Compound, Space group, System, Theory, Remark, Result
La2SiO4Se, Pbcm, vacant Si site, r2SCAN with HSE06 band edges, further charges may be stable, unpaired electrons (charge -3) 1; unpaired electrons (charge -4) 0.00
Zr3O, R32, "Zr 3d level, reference: zirconium, in space group 194", r2SCAN, -, binding energy from the Fermi level 179.01 eV; binding energy shift 0.21 eV; initial state part of the shift 0.13 eV; screening part of the shift 0.07 eV
RbCu3O2, P-3m1, -, r2SCAN shifted to the HSE06 gap, -, refractive index at 589 nm (across c) 2.34; refractive index at 589 nm (along c) 1.83
ordered Cd0.5Zn0.5Te0.5Se0.5, R3m, -, r2SCAN+rVV10 and r2SCAN, -, largest shear thickness coupling k2 0.2 %; largest clamped film e31f 0.09 C/m²; largest harvesting figure 0.07 GPa
ordered Cd0.2Zn0.8Te0.8Se0.2, Imm2, Cd-site Li, DD-RSH-CAM, -, transition level above valence band (0/-1) 0.04 eV; transition level below conduction band (0/-1) 2.44 eV
Pb3Se2At2, C2/m, -, r2SCAN shifted to the HSE06 gap with spin–orbit coupling, -, computed onset above band gap 0.10 eV; onset of direct absorption at 10 per μm 1.52 eV; direct absorption at 589 nm 37 per μm; efficiency of an ideal solar cell 0.5 μm thick by direct absorption 23.9 %
(111)-oriented V2SiO4 surface, Fddd, -, r2SCAN, -, surface ionization energy 3.32 eV
AgBi2F11, Ibam, -, r2SCAN, -, reflectance (450 nm) 23 %; reflectance (550 nm) 18 %; reflectance (633 nm) 15 %; reflectance (650 nm) 14 %